Simulation summary

formula; space group; system; functional; remark; result
scheelite-type CaMoO4; I41/a, tetragonal; H interstitial defect; r2SCAN with HSE06 band edges; -; PL FWHM (300 K, hole capture, initial charge 0) 0.66 eV
Ca2Ge7O16; P-4b2, tetragonal; vacancy on the Ca sublattice; r2SCAN with HSE06 band edges; further charges may be stable; emission FWHM at 300 K for electron capture in charge state -1 0.74 eV
ScI3; R-3, rhombohedral; Sc self-interstitial; r2SCAN+rVV10 with HSE06 band edges; further charges may be stable; emission FWHM at 300 K for electron capture in charge state +3 0.21 eV
CaAl2O(BO3)2; R-3c, rhombohedral; Eu atom occupying a Ca lattice site; r2SCAN with HSE06 band edges; -; emission FWHM at 300 K for electron capture in charge state +1 0.69 eV
Mg2CdTe3; Cc, monoclinic; vanadium atom occupying a Mg lattice site, site 4a at 0 0.08 0; r2SCAN+rVV10 with HSE06 band edges; -; emission FWHM at 300 K for electron capture in charge state +1 0.30 eV
alphaII-VO(PO4); -; Mo atom occupying a vanadium lattice site; r2SCAN+rVV10 with HSE06 band edges; further charges may be stable; PL FWHM (300 K, hole capture, initial charge 0) 0.65 eV
zircon-type YAsO4; I41/amd; N on O's site; r2SCAN with HSE06 band edges; -; emission FWHM at 300 K for electron capture in charge state 0 0.66 eV
Li2In2SiSe6; Cc, monoclinic; Sn atom occupying an In lattice site, site 4a at 0.02 0.4 0.31; r2SCAN+rVV10 with HSE06 band edges; -; PL FWHM (300 K, hole capture, initial charge 0) 0.42 eV
Rb3Pr3P4S16; P-1, triclinic; N atom occupying a S lattice site, site 2i at 0.45 0.1 0.38; r2SCAN+rVV10 with HSE06 band edges; further charges may be stable; emission FWHM at 300 K for electron capture in charge state 0 0.56 eV
chalcopyrite BeGeN2; -; antisite Ge on the N sublattice; r2SCAN with HSE06 band edges; -; PL FWHM (300 K, hole capture, initial charge -1) 0.56 eV
chalcopyrite In0.5Ga0.5P; -; vacancy on the Ga sublattice; r2SCAN with HSE06 band edges; -; PL FWHM (300 K, hole capture, initial charge -3) 0.20 eV
2H-CuScO2; P63/mmc; N on O's site; r2SCAN with HSE06 band edges; further charges may be stable; emission FWHM at 300 K for electron capture in charge state 0 0.45 eV